First-principles data

At the r²SCAN level, rhombohedral Y₂Fe₁₄Co₃ in R-3m shows a maximum local magnetic moment of 2.96 Bohr magnetons, a saturation magnetization of 1.87 T, an absolute DOS spin polarization at E_F of 39 % and an E(lowest non-FM order) − E(FM) of 137 meV per magnetic atom.

At the r2SCAN with HSE06 band edges level, the PdSn/InAlAs₂ (110) metal-semiconductor junction (remark: this method failed its lab check) shows an n-type barrier height of 0.88 eV and a p-type barrier height of 0.48 eV.

At the r2SCAN+rVV10 level, C11H14Cl2N2Sn in P-1 shows a hole mass m_h at 10 degrees from [01−1] of 4.0 m₀, a m* of holes at 24° from the a-axis of 6.6 m₀ and a hole mass m_h at 5 degrees from [1−1−1] of 12 m₀.

At the TM level, Au4Ag2Sn3 in C2/m shows an E_form of -0.1 eV atom⁻¹.

At the HSE06 level, a chemically disordered alloy of ZnSeS (S content 10.9%) in F-43m shows a theoretical band gap including spin-orbit coupling of 2.38 eV and a theoretical band gap bowing parameter of 0.32 eV.

At the r²SCAN level, monoclinic TiSn₉O₂₀ in C2/m shows an E_form of -2.0 eV atom⁻¹.

According to PBEsol+SOC, SrCoZn6 in P4/mmm has a total magnetic moment per atom of 0.1 μ_B/atom.

At the r²SCAN level, trigonal ZrTi₃C₂ in P-3m1 shows a plasma energy of 2.50 eV, an rms Fermi velocity ⟨v_F²⟩^(1/2) of 2.55 ×10⁵ m/s, a resistivity–mean free path product (ρλ) of 21.8 ×10⁻¹⁶ Ω m², a smallest principal plasma frequency of 2.22 eV, a Drude plasma energy (maximum over directions) of 2.62 eV and a ρ_0λ along the best axis of 20.4 ×10⁻¹⁶ Ω m².

According to r²SCAN, the (311) cubic CrRh₃ surface in Pm-3m (thickness t = 4.5 Å) (remark: doubtful) has a theoretical E_gap of 0.0 eV.

According to GGA-PBEsol, triclinic KCaI₂Br in P1 has a static dielectric constant ε_0 of 6.

According to r2SCAN+rVV10, triclinic C₁₃H₁₃NO in P-1 has an electron effective mass for density of states calculations of 3.5 m₀, a N_c at room temperature of 1.6e+20 per cm³, a spacing of the two lowest CBs of 0.02 eV, a hole effective mass m_h* of 4.2 m₀, a density of states effective mass of holes of 6.2 m₀ and a valence band effective density of states N_v at room temperature of 3.9e+20 per cm³.

At the PBEsol+DMFT at 600 K with a fixed double counting, paramagnetic level, triclinic Ni₅Pt₆ in P1 shows a DMFT spectral gap in the paramagnetic state of 0.0 eV, a DMFT mass enhancement of 1.61, a linear specific-heat coefficient γ (DMFT, per f.u.) of 87.3 mJ/(mol K²), a largest unscreened (instantaneous) local moment along one axis within DMFT of 1.07 Bohr magnetons and a DMFT long-time local moment along one axis in the paramagnetic state, maximum over sites of 0.38 Bohr magnetons.

According to r²SCAN, tetragonal BaAg₂In₂ in I4/mmm has an average QTAIM atomic volume of Ba of 28.6 Å³, an average QTAIM atomic volume of Ag of 26.8 Å³ and an average QTAIM atomic volume of In of 26.4 Å³.

At the r²SCAN level, tetragonal Li₈Cu in I4/mmm (ε_biax = +2% in the (100) plane) shows a ρ of 1.213 g cm⁻³ and a mean distance to the closest neighbouring atom of 2.751 angstrom.

According to r2SCAN+U, cubic Rb₃FeF₆ in Fm-3m has a Rb 4p PDOS per atom integrated over occupied states of 6.0, a centre of gravity of the occupied Rb 4p states with respect to the top of the valence band of -8.18 eV, a Fe 3d PDOS per atom integrated over occupied states of 5.5, a centre of gravity of the occupied Fe 3d states with respect to the top of the valence band of -4.87 eV, a F 2p PDOS per atom integrated over occupied states of 5.8 and a centre of gravity of the occupied F 2p states with respect to the top of the valence band of -1.93 eV.

At the HSE06+SOC level, holes in HgCdSe2 in Pmn21 shows a thermoelectric power (TEP) at 900 K with doping of 1e+18 per cubic centimetre of -34 uV/K, a thermoelectric power (TEP) at 900 K with doping of 1e+19 per cubic centimetre of 426 uV/K, a thermoelectric power (TEP) at 900 K with doping of 1e+20 per cubic centimetre of 260 uV/K and a thermoelectric power (TEP) at 900 K with doping of 1e+21 per cubic centimetre of 112 uV/K.